At the r²SCAN with HSE06 band edges level, F_O in triclinic Ag2W2O7 in P-1, no. 2 (Wyckoff 2i, x = 0.17, y = 0.51, z = 0.7, at equilibrium with the decomposition phases) (remark: further charges may be stable) shows a formation energy at the VBM for charge state 0 of 1.52 eV.

At the r²SCAN+rVV10 with HSE06 band edges level, V_Cl in triclinic C8H14ClGaN6S2 in P-1, no. 2 (atomic chemical potentials pinned by the products of host decomposition) shows a formation energy at the VBM for charge state +1 of -0.21 eV, a formation energy at the VBM for charge state 0 of 1.02 eV and a formation energy at the VBM for charge state -1 of 3.36 eV.

At the r²SCAN with HSE06 band edges level, C_O in monoclinic AgZnPO4 in P21/c, no. 14 (at (0.35, 0.67, 0.12), Wyckoff 4e, for the growth condition that minimizes the defect's E_f) shows a formation energy at the VBM for charge state -2 of 12.71 eV.

According to r²SCAN with HSE06 band edges, K on Ba's site in Ba2SrO3 in Immm (in the growth that favours it most) (remark: further charges may be stable) has a formation energy at the VBM for charge state -1 of 1.03 eV.

At the r²SCAN with HSE06 band edges level, Se_S in orthorhombic Cu3NbSe2S2 in Cmm2, no. 35 (in the growth limit that most favours this defect) shows a formation energy at the VBM for charge state 0 of 0.03 eV.

At the r²SCAN with HSE06 band edges level, In vacancy in CuInW2O8 in C2/c (in the growth that favours it most) (remark: further charges may be stable) shows a formation energy at the VBM for charge state -3 of 2.57 eV.

At the r²SCAN with HSE06 band edges level, Zr vacancy in ZrRhSb in F-43m (in the growth that favours it most) shows a formation energy at the VBM for charge state -1 of 3.10 eV, a formation energy at the VBM for charge state -2 of 3.71 eV, a formation energy at the VBM for charge state -3 of 4.41 eV and a formation energy at the VBM for charge state -4 of 5.20 eV.

According to r²SCAN+rVV10 with HSE06 band edges, V_Te in orthorhombic ordered Mg0.5Cd0.5Te in Pmn21, no. 31 (2a (0, 0.41, 0.88), allowed μi giving the lowest defect ΔHf) (remark: further charges may be stable) has a formation energy at the VBM for charge state +2 of 0.04 eV, a formation energy at the VBM for charge state +1 of 1.45 eV, a formation energy at the VBM for charge state 0 of 1.95 eV, a formation energy at the VBM for charge state -1 of 3.93 eV, a formation energy at the VBM for charge state -2 of 5.89 eV and a formation energy at the VBM for charge state -3 of 8.98 eV.

At the r²SCAN with HSE06 band edges level, Ag vacancy in La3AgSiSe7 in P63 (in the growth that favours it most) shows a formation energy at the VBM for charge state 0 of 0.48 eV and a formation energy at the VBM for charge state -1 of 1.05 eV.

According to r²SCAN with HSE06 band edges, S on N's site in YSc5N6 in C2/m (site 4i at 0.26 0 0.74, in the growth that favours it most) (remark: further charges may be stable) has a formation energy at the VBM for charge state 0 of 1.48 eV.

At the r²SCAN+rVV10 with HSE06 band edges level, La_Ba in trigonal BaMg2P2 in P-3m1, no. 164 (in the growth limit that most favours this defect) shows a formation energy at the VBM for charge state +1 of -1.38 eV and a formation energy at the VBM for charge state 0 of 0.38 eV.

According to r²SCAN with HSE06 band edges, Mo_As in tetragonal AgZnAsO4 in I-4, no. 82 (atomic chemical potentials pinned by the products of host decomposition) (remark: further charges may be stable) has a formation energy at the VBM for charge state +1 of -0.99 eV and a formation energy at the VBM for charge state 0 of 1.73 eV.

At the r²SCAN with HSE06 band edges level, V_O in monazite-type BiPO4 in P21/c, no. 14 (at (0.41, 0.2, 0.12), Wyckoff 4e, for the growth condition that minimizes the defect's E_f) (remark: further charges may be stable) shows a formation energy at the VBM for charge state +2 of -4.90 eV, a formation energy at the VBM for charge state +1 of -1.25 eV and a formation energy at the VBM for charge state 0 of 1.43 eV.

At the r²SCAN with HSE06 band edges level, Zn_Sn in tetragonal Ag2ZnSnS4 in I-42m, no. 121 (in the growth limit that most favours this defect) shows a formation energy at the VBM for charge state -2 of 2.95 eV.

According to r²SCAN+rVV10 with HSE06 band edges, F_S in tetragonal RbNaS in P4/nmm, no. 129 (in the growth limit that most favours this defect) has a formation energy at the VBM for charge state +1 of -1.61 eV, a formation energy at the VBM for charge state 0 of 1.11 eV and a formation energy at the VBM for charge state -1 of 4.77 eV.

At the r²SCAN with HSE06 band edges level, Sn_Sb in orthorhombic CuPdSbS3 in P212121, no. 19 (in the growth limit that most favours this defect) (remark: further charges may be stable) shows a formation energy at the VBM for charge state +1 of 1.02 eV and a formation energy at the VBM for charge state -1 of 1.04 eV.

At the r²SCAN+rVV10 with HSE06 band edges level, Cs vacancy in Cs3Al2Sb3 in P21/m (site 2e at 0.35 0.25 0.94, in the growth that favours it most) shows a formation energy at the VBM for charge state 0 of 1.03 eV and a formation energy at the VBM for charge state -1 of 1.11 eV.

At the r²SCAN with HSE06 band edges level, Fe_C in 4H-SiC in P63mc, no. 186 (2a (0, 0, 0.19), allowed μi giving the lowest defect ΔHf) shows a formation energy at the VBM for charge state +3 of 2.55 eV, a formation energy at the VBM for charge state +2 of 2.84 eV, a formation energy at the VBM for charge state +1 of 3.90 eV, a formation energy at the VBM for charge state 0 of 5.64 eV, a formation energy at the VBM for charge state -1 of 8.70 eV and a formation energy at the VBM for charge state -2 of 11.78 eV.

At the r²SCAN with HSE06 band edges level, Zr_Te in orthorhombic CaZr2TeO8 in Cmmm, no. 65 (in the growth limit that most favours this defect) (remark: further charges may be stable) shows a formation energy at the VBM for charge state -1 of 4.75 eV and a formation energy at the VBM for charge state -2 of 5.87 eV.

According to r²SCAN with HSE06 band edges, V_Sn in orthorhombic SrSnO3 in Cmcm, no. 63 (in the growth limit that most favours this defect) has a formation energy at the VBM for charge state +2 of 4.00 eV, a formation energy at the VBM for charge state +1 of 5.22 eV, a formation energy at the VBM for charge state 0 of 6.58 eV, a formation energy at the VBM for charge state -1 of 8.48 eV, a formation energy at the VBM for charge state -3 of 12.54 eV and a formation energy at the VBM for charge state -4 of 15.45 eV.

At the r²SCAN+rVV10 with HSE06 band edges level, a Dy-on-Sn substitution in ZrSnF6 in No. 13 (in the growth environment that most promotes this defect) shows a formation energy at the VBM for charge state +1 of -1.56 eV, a formation energy at the VBM for charge state 0 of 2.02 eV and a formation energy at the VBM for charge state -1 of 6.12 eV.

According to r²SCAN with HSE06 band edges, N_O in rhombohedral In6MoO12 in R-3, no. 148 (18f (0.02, 0.18, 0.88), growth conditions giving the lowest defect formation energy) (remark: further charges may be stable) has a formation energy at the VBM for charge state +3 of -3.09 eV, a formation energy at the VBM for charge state +2 of -1.04 eV, a formation energy at the VBM for charge state +1 of 1.25 eV, a formation energy at the VBM for charge state 0 of 3.58 eV and a formation energy at the VBM for charge state -1 of 4.97 eV.

According to r²SCAN+rVV10 with HSE06 band edges, Li_Cd in monoclinic Cd3Se2S in Cc, no. 9 (4a (0, 0.08, 0), allowed μi giving the lowest defect ΔHf) has a formation energy at the VBM for charge state +1 of 1.55 eV, a formation energy at the VBM for charge state 0 of 1.23 eV and a formation energy at the VBM for charge state -1 of 1.30 eV.

According to r²SCAN with HSE06 band edges, O_i in kieserite (MgSO4·H2O) (in the growth limit that most favours this defect) has a formation energy at the VBM for charge state +2 of 1.21 eV, a formation energy at the VBM for charge state +1 of 1.93 eV, a formation energy at the VBM for charge state 0 of 3.15 eV, a formation energy at the VBM for charge state -1 of 6.84 eV and a formation energy at the VBM for charge state -2 of 11.17 eV.